Computed values

## HfMn2 (P6_3/mmc)
LDA results
volume of the conventional unit cell: 157.3 Å³
number of formula units Z: 4
volume per atom: 13.11 Å³